First-principles data

r2SCAN+rVV10 predicts that P42/mnm MgF2(110) on Fd-3m C(110), fit 3 has a work of separation of 0.274 J/m2, a shortest nearest-neighbor distance across the interface of 2.68 Å and an interface dipole Δ of 0.253 eV.
r2SCAN with HSE06 band edges predicts that phosphorus substituting for selenium in RuBiSe (P2<sub>1</sub>/c) (growth conditions giving the lowest defect formation energy) has a formation energy in the +1 charge state with the Fermi level at the valence band maximum of 0.55 eV and a formation energy in the -1 charge state with the Fermi level at the valence band maximum of 1.19 eV.
r2SCAN+rVV10 shifted to the HSE06 gap gives Ba<sub>6</sub>N<sub>3</sub>HCl<sub>2</sub> (P-3m1) a calculated onset energy in excess of the band gap E<sub>g</sub> of 0.36 eV, a direct absorption edge (α = 10 μm⁻¹) of 2.86 eV, a 589 nm absorption coefficient due to k-conserving transitions of 0.21 per μm and a theoretical maximum power conversion efficiency of a 0.5 μm thick solar cell from direct absorption of 14.9 %.
RPBE predicts that the (10-14) surface of LaNiP (P63/mmc) has a RPBE adsorption energy of O of -2.06 eV, a RPBE adsorption energy of C of 2.76 eV and a RPBE adsorption energy of C relative to that of O of 4.814 eV.
r²SCAN gives Cu<sub>4</sub>BaAs<sub>2</sub> (Cmmm) an intensity reflection coefficient at 450 nm of 38 %, an intensity reflection coefficient at 550 nm of 41 %, an intensity reflection coefficient at 633 nm of 36 % and an intensity reflection coefficient at 650 nm of 35 %.
HSE gives Sn<sub>3</sub>HfBi<sub>4</sub>Ba<sub>4</sub>K<sub>4</sub>O<sub>24</sub> (I-42m) a calculated electronic band gap E<sub>g</sub> with SOC included of 0.78 eV.
vdW-DF2 gives Fe<sub>3</sub>Ru<sub>3</sub>Ti<sub>2</sub>HfGe<sub>3</sub> (Imm2) an energy relative to the composition-weighted average of TiRuFeGe and HfRuFeGe in their F-43m forms of 5.988 meV atom⁻¹.
r²SCAN gives Sn<sub>2</sub>AgMg<sub>3</sub> (P4/mmm) a ρλ along the worst axis of 9.91 ×10⁻¹⁶ Ω m².
WC gives ZrHfC<sub>2</sub> (P-6m2) a near-Fermi-level density of states (DOS, window half-width ≈ 0.4 eV) of 0.181 states/eV per atom.
HSE predicts that Zn<sub>2</sub>Ca<sub>3</sub>Si<sub>4</sub>(010) surface (C2/m) (t<sub>film</sub> = 4.1 Å) has a calculated energy gap of 0.0 eV.
r2SCAN0 gives Pb4FeSb6S14 (P21/c) an enthalpy of formation of -0.5 eV/atom.
r²SCAN gives Fe7Ni (Pmmm) (-1.5% biaxial strain in the (001) plane) an a-axis length of 2.808 Å, a lattice parameter b of 3.985 Å, a c-axis lattice parameter of 8.166 Å, a density of 8.170 g/cc, a mean NN distance of 2.437 Å and a shortest center-to-vertex distance in the Ni coordination polyhedron of 2.437 Å.
r²SCAN predicts that Sc<sub>5</sub>SbTe<sub>5</sub> (Cm) (non-spin-polarized) has an enthalpy of formation of -1.3 eV/atom.
r2SCAN+rVV10 predicts that P63/mmc Mg(0001) on C2/c Y2GeO5(20-1) (remark: this method failed a lab check: work of separation) has a work of separation of 0.864 J/m2.
r²SCAN gives Mg<sub>2</sub>K<sub>6</sub>O<sub>5</sub> (C2/m) an effective mass of holes at an angle of 11° to [101] of 9.0 m_e and an effective mass of holes at an angle of 11° to [10−1] of 17 m_e.
r²SCAN predicts that Cu<sub>8</sub>Sr<sub>16</sub>O<sub>23</sub> (P-1) has a C<sub>24</sub> of 14.0 GPa, a C<sub>25</sub> of -5.6 GPa, a C<sub>26</sub> of -9.7 GPa, a C<sub>34</sub> of 6.0 GPa, a C<sub>35</sub> of 2.5 GPa and a C<sub>36</sub> of -0.4 GPa.
r²SCAN predicts that CuNiSb<sub>2</sub> (P-3m1) (remark: metallic, and in good metals electrons carry most of the heat) has an electronic thermal conductivity from the Wiedemann–Franz law at room temperature of 80 W/(m K), a Pugh ratio (K/G) of 2.36, a longitudinal sound velocity of 4.38 km/s, a S-wave velocity V<sub>S</sub> of 2.28 km/s, a Debye sound velocity v<sub>D</sub> of 2.55 km/s, a θ<sub>D</sub> of 288 K and a κ<sub>min</sub> of 0.72 W/(m K).
r²SCAN predicts that Au<sub>6</sub>Ag<sub>2</sub>Cu (C2/m) has an intensity reflection coefficient at 450 nm of 47 %, an intensity reflection coefficient at 550 nm of 65 %, an intensity reflection coefficient at 633 nm of 85 % and an intensity reflection coefficient at 650 nm of 88 %.
PET-OMat-S (machine-learned potential) predicts that D022 Ni<sub>3</sub>V (I4/mmm) (under +3.38% shear between [100] and [001]) has a strain energy per atom of 5.228 meV atom⁻¹ and a stress in shear of 4.459 GPa.
r²SCAN gives Ti3RuO8 (Immm) a magnetic moment per atom of 0.0 μB per atom.
r2SCAN+U predicts that FeB<sub>2</sub>O<sub>4</sub> (P-1) (temperature: 300 K) has a v<sub>median</sub> of heat carriers along the axis of largest κ of 3.8 km/s and a median phonon lifetime (heat-carrying modes, κ<sub>max</sub> direction) of 5.5 ps.
PET-OMAD-S (machine-learned potential) predicts that GaRhPdTi (I-4m2) has a B<sub>0</sub> of 180 GPa.
r2SCAN+rVV10 predicts that KMoO3 (Pm-3m) has a shear modulus of 133 GPa and an E-modulus of 330 GPa.
r2SCAN+U predicts that CaLaCoFeO6 (Pc) has a CBM effective mass of 1.00 m_e.
r²SCAN gives Al<sub>4</sub>RhFeY<sub>2</sub> (Amm2) a largest sphere-integrated spin magnetisation of 2.28 μ_B.
r2SCAN+U gives CoZnCs<sub>2</sub>O<sub>4</sub> (Fddd) a molecular-field ordering temperature of 70 K and a Weiss temperature θ<sub>W</sub> of -74 K.
GGA-PBEsol gives Mg5ZnTe6 (P-31m) (-1% uniaxial strain along [0001]) a volume per atom of 25 Å³ per atom.
r²SCAN predicts that AlMoNb<sub>14</sub> (P4/mmm) has an unscreened free-electron (Drude) plasma energy of 5.59 eV, a lowest plasmon excitation energy of 11.53 eV, a −Re(ε)/Im(ε) at a wavelength of 633 nm of 0.50, a solar energy absorption of an opaque layer of 31 %, a visible transmittance T<sub>vis</sub> at a film thickness of 10 nm of 22 % and a hyperbolic bandwidth of 0.00 eV.
r2SCAN+rVV10 gives NH4AlF4 (P42/mbc) a closest N–H contact distance of 1.03 Å and a closest Al–F contact distance of 1.77 Å.
r²SCAN gives α-zinc orthovanadate a shear modulus of 52 GPa and an E-modulus of 138 GPa.
r2SCAN+DMFT at 600 K with a fixed double counting gives Ti4Co6Rh2In3Ge (R-3m) (double counting: fixed, bands: r2scan, kelvin: 600) a spectral weight on magnetic ions normalised to the total at the poorer edge of the DMFT energy gap, assigned 0 if there is no gap or a broad band sets it of 0.00 %.
r2SCAN, from the optical spectrum gives Ti<sub>5</sub>Si<sub>3</sub>B (P6<sub>3</sub>/mcm) a plasma frequency of the Drude term of 3.02 eV.